Task: estimate the r2SCAN+rVV10 with HSE06 band edges result for S_Bi in Bi4Se3S3 (No. 26) (Wyckoff site 2b, x = 0.5, y = 0.21, z = 0.65, growth conditions minimizing the defect formation energy) (remark: further charges may be stable).
Answer: formation energy (charge +1, Fermi level at VBM) 0.30 eV, formation energy (charge 0, Fermi level at VBM) 1.27 eV and formation energy (charge -1, Fermi level at VBM) 2.20 eV

Task: estimate the r2SCAN with HSE06 band edges result for V_Mg in Mg3ZnO4 (No. 221) (at the chemical potential limit most favorable to the defect) (remark: further charges may be stable).
Answer: formation energy (charge -1, Fermi level at VBM) 4.21 eV and formation energy (charge -2, Fermi level at VBM) 4.79 eV

Q: What does r2SCAN with HSE06 band edges give for N on O's site in K2Zr(BO3)2 (R-3m) (in the growth that favours it most)?
A: The formation energy (charge 0, Fermi level at VBM) is 2.08 eV and the formation energy (charge -1, Fermi level at VBM) is 4.46 eV.

Task: estimate the r2SCAN with HSE06 band edges result for Zn_Y in Y2ZnS4 (No. 62) (4a site, fractional coordinates 0, 0, 0, growth limit where the defect forms most readily).
Answer: formation energy (charge +3, Fermi level at VBM) 0.18 eV, formation energy (charge +2, Fermi level at VBM) 0.86 eV, formation energy (charge +1, Fermi level at VBM) 1.55 eV, formation energy (charge 0, Fermi level at VBM) 1.93 eV and formation energy (charge -1, Fermi level at VBM) 2.65 eV

Q: What does r2SCAN with HSE06 band edges give for N_S in CaLaGa3S7 (No. 4) (2a site, fractional coordinates 0.3, 0.62, 0.73, growth limit where the defect forms most readily) (remark: further charges may be stable)?
A: The formation energy (charge +1, Fermi level at VBM) is 2.12 eV, the formation energy (charge 0, Fermi level at VBM) is 2.08 eV and the formation energy (charge -1, Fermi level at VBM) is 2.68 eV.

Q: What does r2SCAN with HSE06 band edges give for H_i in dolomite-type MgSn(BO3)2 (at the chemical potential limit most favorable to the defect)?
A: The formation energy (charge +1, Fermi level at VBM) is -1.85 eV, the formation energy (charge 0, Fermi level at VBM) is 3.03 eV and the formation energy (charge -1, Fermi level at VBM) is 7.08 eV.

Q: What does r2SCAN with HSE06 band edges give for Ni_Y in xenotime yttrium phosphate (No. 141) (at the chemical potential limit most favorable to the defect)?
A: The formation energy (charge +1, Fermi level at VBM) is 2.46 eV, the formation energy (charge 0, Fermi level at VBM) is 2.99 eV, the formation energy (charge -1, Fermi level at VBM) is 4.20 eV, the formation energy (charge -2, Fermi level at VBM) is 9.74 eV and the formation energy (charge -3, Fermi level at VBM) is 16.97 eV.

Q: What does r2SCAN with HSE06 band edges give for F on S's site in BiCdS2Br (C2/m) (site 4i at 0.36 0 0.95, in the growth that favours it most)?
A: The formation energy (charge +1, Fermi level at VBM) is -1.00 eV, the formation energy (charge 0, Fermi level at VBM) is 1.20 eV and the formation energy (charge -1, Fermi level at VBM) is 3.41 eV.

Q: What does r2SCAN with HSE06 band edges give for interstitial H in Ga3O3(PO4) (R3m) (in the growth that favours it most)?
A: The formation energy (charge +1, Fermi level at VBM) is -2.21 eV and the formation energy (charge -1, Fermi level at VBM) is 6.67 eV.

Q: What does r2SCAN+rVV10 with HSE06 band edges give for V_Br in K8At5Br3 (No. 166) (at the chemical potential limit most favorable to the defect) (remark: further charges may be stable)?
A: The formation energy (charge +1, Fermi level at VBM) is -2.68 eV, the formation energy (charge 0, Fermi level at VBM) is 0.28 eV and the formation energy (charge -1, Fermi level at VBM) is 4.49 eV.

Task: estimate the r2SCAN+rVV10 with HSE06 band edges result for interstitial Se in Ba2OSe (Pmn21) (in the growth that favours it most) (remark: further charges may be stable).
Answer: formation energy (charge 0, Fermi level at VBM) 1.28 eV, formation energy (charge -1, Fermi level at VBM) 3.11 eV and formation energy (charge -2, Fermi level at VBM) 4.87 eV

Task: estimate the r2SCAN with HSE06 band edges result for interstitial La in LaTmO3 (Pnma) (in the growth that favours it most) (remark: further charges may be stable).
Answer: formation energy (charge +3, Fermi level at VBM) -6.39 eV, formation energy (charge +2, Fermi level at VBM) -2.02 eV, formation energy (charge +1, Fermi level at VBM) 2.32 eV, formation energy (charge 0, Fermi level at VBM) 6.83 eV, formation energy (charge -1, Fermi level at VBM) 11.52 eV and formation energy (charge -2, Fermi level at VBM) 17.29 eV

Task: estimate the r2SCAN with HSE06 band edges result for N_i in wurtzite-derived Mg2PN3 (at the chemical potential limit most favorable to the defect).
Answer: formation energy (charge +3, Fermi level at VBM) 4.97 eV, formation energy (charge +2, Fermi level at VBM) 4.44 eV, formation energy (charge 0, Fermi level at VBM) 4.94 eV, formation energy (charge -1, Fermi level at VBM) 7.06 eV, formation energy (charge -2, Fermi level at VBM) 12.11 eV and formation energy (charge -3, Fermi level at VBM) 15.91 eV

Q: What does r2SCAN+rVV10 with HSE06 band edges give for V_W in WMoSe4 (No. 35) (at the chemical potential limit most favorable to the defect)?
A: The formation energy (charge +2, Fermi level at VBM) is 3.74 eV, the formation energy (charge +1, Fermi level at VBM) is 3.54 eV, the formation energy (charge 0, Fermi level at VBM) is 3.48 eV, the formation energy (charge -1, Fermi level at VBM) is 4.01 eV, the formation energy (charge -2, Fermi level at VBM) is 4.93 eV and the formation energy (charge -3, Fermi level at VBM) is 6.18 eV.

Q: What does r2SCAN with HSE06 band edges give for C_N in Sr2TaN3 (No. 36) (4a site, fractional coordinates 0, 0.39, 0.13, growth limit where the defect forms most readily)?
A: The formation energy (charge +1, Fermi level at VBM) is 1.56 eV, the formation energy (charge 0, Fermi level at VBM) is 1.76 eV and the formation energy (charge -1, Fermi level at VBM) is 3.24 eV.

Task: estimate the r2SCAN with HSE06 band edges result for V_Bi in bismuth triborate (No. 29) (at the chemical potential limit most favorable to the defect) (remark: further charges may be stable).
Answer: formation energy (charge -3, Fermi level at VBM) 9.57 eV

Q: What does r2SCAN with HSE06 band edges give for V_Ca in dicalcium aluminate (No. 69) (at the chemical potential limit most favorable to the defect) (remark: further charges may be stable)?
A: The formation energy (charge +2, Fermi level at VBM) is 4.88 eV, the formation energy (charge -1, Fermi level at VBM) is 4.47 eV and the formation energy (charge -2, Fermi level at VBM) is 5.87 eV.

Q: What does r2SCAN with HSE06 band edges give for Rb_Th in Rb4ThMo4O16 (No. 15) (at the chemical potential limit most favorable to the defect)?
A: The formation energy (charge +1, Fermi level at VBM) is 4.25 eV, the formation energy (charge 0, Fermi level at VBM) is 5.73 eV, the formation energy (charge -1, Fermi level at VBM) is 7.25 eV, the formation energy (charge -2, Fermi level at VBM) is 8.79 eV and the formation energy (charge -3, Fermi level at VBM) is 11.06 eV.

Q: What does r2SCAN+rVV10 with HSE06 band edges give for Fe_La in SrLaAgSe2S (No. 63) (at the chemical potential limit most favorable to the defect)?
A: The formation energy (charge +3, Fermi level at VBM) is 1.24 eV, the formation energy (charge +2, Fermi level at VBM) is 1.12 eV, the formation energy (charge +1, Fermi level at VBM) is 0.99 eV, the formation energy (charge 0, Fermi level at VBM) is 1.35 eV, the formation energy (charge -1, Fermi level at VBM) is 2.52 eV and the formation energy (charge -2, Fermi level at VBM) is 4.78 eV.

Q: What does r2SCAN with HSE06 band edges give for Li_Mg in Mg2AsN3 (No. 36) (reservoirs: phases into which the host would decompose) (remark: further charges may be stable)?
A: The formation energy (charge 0, Fermi level at VBM) is 2.59 eV and the formation energy (charge -1, Fermi level at VBM) is 3.62 eV.

Q: What does r2SCAN with HSE06 band edges give for Sb_Zn in trirutile zinc antimonate (at the chemical potential limit most favorable to the defect) (remark: further charges may be stable)?
A: The formation energy (charge +3, Fermi level at VBM) is -6.29 eV.

Task: estimate the r2SCAN with HSE06 band edges result for V_B in MgB12C2 (No. 74) (Wyck. 8h, x/a = 0, y/b = 0.09, z/c = 0.68, allowed chemical potentials that minimize the defect's E_f).
Answer: formation energy (charge 0, Fermi level at VBM) 4.12 eV, formation energy (charge -1, Fermi level at VBM) 5.96 eV, formation energy (charge -2, Fermi level at VBM) 8.49 eV and formation energy (charge -3, Fermi level at VBM) 11.65 eV

Q: What does r2SCAN with HSE06 band edges give for Mg_Y in Y3CuGeS7 (No. 173) (at the chemical potential limit most favorable to the defect) (remark: further charges may be stable)?
A: The formation energy (charge +1, Fermi level at VBM) is 1.69 eV, the formation energy (charge 0, Fermi level at VBM) is 1.47 eV and the formation energy (charge -1, Fermi level at VBM) is 2.10 eV.

Q: What does r2SCAN with HSE06 band edges give for La_Bi in LaBiO4 (No. 15) (reservoirs: phases into which the host would decompose)?
A: The formation energy (charge +2, Fermi level at VBM) is -0.04 eV, the formation energy (charge +1, Fermi level at VBM) is 1.01 eV, the formation energy (charge -1, Fermi level at VBM) is 3.85 eV and the formation energy (charge -2, Fermi level at VBM) is 5.24 eV.